Computed values

Formula, Space group, Functional, Result
tetragonal Li₂ZnGeSe₄, "I-4, No. 82", GGA-PBEsol, cell volume V 367.4 Å³; number of atoms in the cell 16
trigonal TiCo₅Bi, "P3, No. 143", r²SCAN, cell volume V (56 atoms) 786.2 Å³
Mg3P2, P-3m1, PET-OMAD-S (machine-learned potential), cell volume V (Z = 1) 96.13 Å³
A-type lutetia, "P-3m1, No. 164", GGA-PBE, cell volume V (Z = 1) 65.08 Å³
Sr3Ta4O12, Im-3m, r²SCAN, cell volume V 510.0 Å³; number of formula units Z 2
monoclinic GeSn₂SiO₈, "P2/m, No. 10", SevenNet-l3i5+D3(BJ) (machine-learned potential), cell volume V (12 atoms) 125.8 Å³; volume per atom 10.48 Å³
LuZr2Ga3, Cmcm, r²SCAN, cell volume V (Z = 4) 481.4 Å³
monoclinic BaSr₃In₂O₆Cl₂, "Pm, No. 6", r2SCAN+rVV10, cell volume V 253.8 Å³; number of atoms in the cell 14; volume per atom 18.13 Å³
tetragonal Sr₂FeO₂F₂, "I4/mmm, No. 139", r²SCAN, cell volume V (14 atoms) 205.9 Å³
W3N, P6322, MACE-MPA-0 (machine-learned potential), cell volume V (8 atoms) 108.6 Å³
NH6AsO4, I-42d, r2SCAN+D3, cell volume V 438.7 Å³; number of atoms in the cell 48
monoclinic MgHgZn₂Te₄, "C2, No. 5", r²SCAN, cell volume V 502.8 Å³; number of formula units Z 2